[r2SCAN meta-GGA] Zr₂HfCa₃N₆ (C2/m, monoclinic): field gradient Vzz (Hf) = 6.83 ×10²¹ V/m², field gradient's asymmetry (Hf) = 0.05, quadrupole coupling size (Hf) = 556 MHz, highest NQR line (Hf) = 119 MHz, field gradient Vzz (Zr) = 3.02 ×10²¹ V/m², field gradient's asymmetry (Zr) = 0.04
[r2SCAN meta-GGA] Cr₂PdNa₃Se₆ (C2/m, monoclinic): magnetic moment = 0.42 μB/atom
[DFT (PBEsol)] ordered AlP₀.₆₂₅As₀.₃₇₅ (Amm2, orthorhombic), Amm2 ordered phase, 38% dissimilar pairs: calculated band gap = 1.27 eV
[r2SCAN meta-GGA] melt-quenched amorphous Si₀.₃₃₃₃O₀.₆₆₆₇, Cr_Si defect, site average (remark: the same calculation in HSE06 failed its lab check; a learned potential made the glass): transition level above valence band (+2/+1) = -0.68 eV, transition level above valence band (+1/0) = 1.12 eV, transition level above valence band (0/-1) = 3.82 eV, transition level above valence band (-1/-2) = 6.44 eV
[LAK] MoTiC (Cm, monoclinic): formation energy = -0.50 eV/atom
[r²SCAN with spin–orbit coupling] CoMn₂Si (Pmmm, orthorhombic): spin magnetisation = 0.53 T
[r²SCAN+U] FeAu3O6 (C2/m): hole mass (along b) = 2.5 m_e, hole mass (at 4° from the normal to the bc plane) = 2.5 m_e, hole mass (at 4° from c) = 3.7 m_e
[r2SCAN meta-GGA] InCs₂Cl₅ (I4mm, tetragonal): elastic constant C44 = 6.02 GPa, Poisson's ratio (Hill average) = 0.311, longitudinal speed of sound in a polycrystal = 2.356 km/s, transverse speed of sound in a polycrystal = 1.235 km/s, elastic Debye temperature = 124.0 K
[PBEsol+DMFT] Ni2Ag2SnSb (P4mm): largest lasting moment of a d shell in the paramagnet = 0.076 μB, largest instantaneous moment of a d shell = 0.958 μB, mass enhancement of the quasiparticles = 1.263
[HSE06 hybrid DFT] V₃Sc₂O₈ (C2/m, monoclinic): largest atomic moment = 1.51 μB, magnetisation = 0.00 T, lead of parallel spins over the best other order = -17 meV per magnetic atom
[PET-MAD-S 1.6 (machine-learned potential)] AgScGe₂ (P4/nmm, tetragonal): bulk modulus = 89 GPa
[DD-RSH-CAM] Al₂MgSiN₄ (I-42m, tetragonal), C_N defect: transition level above valence band (0/-1) = 3.05 eV, transition level below conduction band (0/-1) = 2.45 eV
[r2SCAN meta-GGA] Rh3IrGa4 (P4/mmm): states at the Fermi level per eV per atom of its element (Rh 4d) = 0.55, states at the Fermi level per eV per atom of its element (Ir 5d) = 0.36, states at the Fermi level per eV per atom of its element (Ga 4s) = 0.060, states at the Fermi level per eV per atom of its element (Ga 4p) = 0.15
[PBEsol+DMFT] V2MoRu (Fm-3m): largest lasting moment of a d shell in the paramagnet = 0.037 μB, largest instantaneous moment of a d shell = 1.814 μB, mass enhancement of the quasiparticles = 1.171
[HSE06 hybrid DFT] ThRb₂Cl₄IBr (Cm, monoclinic): lowest optical phonon at the zone centre (negative if imaginary) = 14.15 cm⁻¹
[r2SCAN meta-GGA] KYO2 (P63/mmc): electron mass (in the ab plane) = 0.80 m_e, electron mass (along c) = 0.76 m_e
[r2SCAN meta-GGA] Cu₃FeSc₄ (P4/mmm, tetragonal): magnetic moment = 0.00 μB/atom
[r²SCAN+rVV10] PuNa₄Sb₃Te₈ (R-3m, rhombohedral): largest spin moment within a sphere = 4.96 μB
[r²SCAN+rVV10] Na₂O(111) [Fm-3m] on Na₂HgO₂(001) [I4/mmm]: work of separation = 0.551 J/m², shortest distance across = 2.31 Å, interface dipole = -0.169 eV
[HSE06 hybrid DFT] CuSrLiO₂ (P2/c, monoclinic): calculated least direct gap = 3.74 eV, calculated band gap with spin-orbit coupling = 3.44 eV
[r2SCAN meta-GGA] AuCaSi (C2/m, monoclinic): resistivity times mean free path along worst axis = 29.3 ×10⁻¹⁶ Ω m²
[r2SCAN meta-GGA] delafossite InAgO₂ (R-3m, rhombohedral), +3.6% shear deformation between [11-20] and [0001]: mean distance to the nearest neighbour = 2.108 Å, shortest distance from Ag to its first shell of neighbours = 2.083 Å, longest distance from Ag to its first shell of neighbours = 2.083 Å
[r2SCAN meta-GGA] AgCoCaGe (P4/nmm, tetragonal): states at the Fermi level = 0.49 per eV per atom
[r2SCAN meta-GGA] InCuSr (C2/m, monoclinic): reflectance (450 nm) = 52 %, reflectance (550 nm) = 55 %, reflectance (633 nm) = 66 %, reflectance (650 nm) = 67 %
[r2SCAN meta-GGA] Ru₅Si₃ (Pbam, orthorhombic), V_Si⁰ defect, 4h site at (0.13, 0.86, 0.5), Si-rich conditions (remark: ends as Ru on Si's site beside a vacancy of Ru): formation energy = 2.77 eV
[r2SCAN meta-GGA] amorphous ZrO₂ with a largely disordered LuRu metal gate, interfacial oxygen 2 nm⁻² (remark: a learned potential made the glass): work function of the parted electrode = 3.505 eV, unrelaxed work of separation = 5.349 J/m²
[r2SCAN meta-GGA] GaInSr₃ (Cmcm, orthorhombic): log moment slope with log volume = 2.40
[r2SCAN meta-GGA] CuNi₃Ti (P-3m1, trigonal), (0001) facet, non-spin-polarized: work function = 4.72 eV
[r²SCAN+rVV10] La3PtBi (Cmcm): magnetisation = 0.047 T, spin polarisation at Fermi level = 12 %
[r2SCAN meta-GGA] tungstenite (WS₂) (P6₃/mmc, hexagonal), V_S-Mo_W associate: binding energy (positive if they attract) (Mo_W(0) + v_S(0) → Mo_W–v_S(0)) = 0.01 eV, binding energy (positive if they attract) (Mo_W(0) + v_S(-1) → Mo_W–v_S(-1)) = 0.18 eV
[r2SCAN meta-GGA] BiRhS (P213): strongest infrared line = 169 cm-1, strongest infrared line's intensity = 345 km/mol, total infrared intensity = 723 km/mol, highest polar longitudinal frequency = 312 cm-1
[r²SCAN+rVV10 shifted to the HSE06 gap] C₁₈H₂₆CuN₄O₈S₂ (P-1, triclinic): refractive index at long wavelengths = 1.71, electronic permittivity = 2.93, refractive index at 589 nm = 1.75, birefringence at long wavelengths = 0.262, birefringence at 589 nm = 0.301, Abbe number = 23